| Compound | Symmetry | System | Functional | Result |
|---|---|---|---|---|
| Nb2In2N | P63/mmc | spin-orbit: if heavy | isotropic Eliashberg theory in r²SCAN | superconducting transition temperature from isotropic Eliashberg theory 10.4 K |
| Zr4Tc | I4/m, No. 87 | spin-orbit: if heavy | isotropic Eliashberg theory in r²SCAN | superconducting transition temperature from isotropic Eliashberg theory 4.4 K |
| Tc5Si3 | P63/mcm | spin-orbit: if heavy | isotropic Eliashberg theory in r²SCAN | superconducting transition temperature from isotropic Eliashberg theory 1.2 K |
| La2Pd6Zn | P-3m1, No. 164 | - | isotropic Eliashberg theory in r²SCAN | superconducting transition temperature from isotropic Eliashberg theory 0.0 K |
| HfZr2N | Immm, No. 71 | spin-orbit: if heavy | Eliashberg theory (on r²SCAN's linear response, with PBEsol's spin-orbit correction) | superconducting transition temperature from isotropic Eliashberg theory 0.1 K; anisotropic Eliashberg Tc (r2SCAN, with any spin-orbit correction) 0.1 K; electron-phonon coupling constant λ 0.35; α²F-weighted log-average phonon energy from r2SCAN, including any correction for SOC 18.9 meV; Sommerfeld constant from r2SCAN with any spin-orbit coupling correction included 5.65 mJ/(mol K²); intrinsic London penetration depth from r²SCAN, with any correction for spin-orbit coupling 62 nm |
| 211 MAX phase V2AlC | - | - | isotropic Eliashberg theory in r²SCAN | superconducting transition temperature from isotropic Eliashberg theory 0.2 K |